First-principles data

With rVV10, we obtain for hexagonal Te2Se (space group P6_3mc, no. 186) a softest optical mode frequency at q = 0 (negative if unstable) of 22.58 cm-1. Calculations on tetragonal La2Ni4ZnAl3 (space group P-4m2, no. 115) with MACE-MPA-0 (machine-learned potential) yield a softest optical mode frequency at q = 0 (negative if unstable) of 21.99 cm-1. Calculations on stannite Cu2ZnSnSe4 with GAM yield a softest optical mode frequency at q = 0 (negative if unstable) of 52.44 cm-1. Calculations on Al5P3As2 (space group Imm2) with r2SCAN yield a softest optical mode frequency at q = 0 (negative if unstable) of 86.62 cm-1, a Tr(κL)/3 at 300 K of 45.16 W/mK and an isotropic average of the lattice thermal conductivity tensor at 300 K in the absence of isotopic disorder of 45.16 W/mK. Calculations on V4TiC4 (space group I4/m) with PET-OMAD-S (machine-learned potential) yield a softest optical mode frequency at q = 0 (negative if unstable) of 188.4 cm-1. Calculations on CaCuSi3 (space group I4mm) with HSE06 yield a softest optical mode frequency at q = 0 (negative if unstable) of 126.6 cm-1. With PBEsol, we obtain for Ca2Pd2Cu (space group Immm) a softest optical mode frequency at q = 0 (negative if unstable) of 83.70 cm-1, a λ of 0.147 and an electronic MFP λe (T = 300 K) of 22.18 nm. Calculations on hexagonal CuAg (space group P-6m2, no. 187) with SevenNet-0 (machine-learned potential) yield a softest optical mode frequency at q = 0 (negative if unstable) of 79.11 cm-1. With PBEsol, we obtain for rhombohedral LiGeNO (space group R3m, no. 160) a softest optical mode frequency at q = 0 (negative if unstable) of 165.6 cm-1, a direction-averaged optical dielectric constant of 4.128, a long-wavelength refractive index n∞ averaged over polarisation directions of 2.032 and a refractive index difference ne − no of -0.269. With PET-MAD-S 1.6 (machine-learned potential), we obtain for tetragonal SrPbP (space group P4/nmm, no. 129) (pressurized to 3 GPa) a softest optical mode frequency at q = 0 (negative if unstable) of 28.32 cm-1. With PET-OMat-S (machine-learned potential), we obtain for trigonal Co5IrNi3 (space group P31m, no. 157) a softest optical mode frequency at q = 0 (negative if unstable) of 102.6 cm-1. Calculations on cubic MnFe2Al (space group Fm-3m, no. 225) with r2SCAN (remark: not the ground state) yield a softest optical mode frequency at q = 0 (negative if unstable) of 157.7 cm-1. Calculations on monoclinic GaAlS3 (space group Cc, no. 9) (uniaxial strain ε = +1.5% along [001]) with PBEsol yield a softest optical mode frequency at q = 0 (negative if unstable) of 73.58 cm-1, a direction-averaged optical dielectric constant of 5.663 and a long-wavelength refractive index n∞ averaged over polarisation directions of 2.380. With r2SCAN, we obtain for monoclinic Sr2N2Cl (space group C2/c, no. 15) (-3% (001) biaxial strain, out-of-plane dimension fixed) a softest optical mode frequency at q = 0 (negative if unstable) of 94.58 cm-1. Calculations on orthorhombic Ga3AlAs2Sb2 (space group Pmm2, no. 25) with PBEsol yield a softest optical mode frequency at q = 0 (negative if unstable) of 49.33 cm-1. With PET-OMat-S (machine-learned potential), we obtain for orthorhombic MoPt2 (space group Immm, no. 71) (uniaxial strain ε = -1% along [100]) a softest optical mode frequency at q = 0 (negative if unstable) of 99.03 cm-1.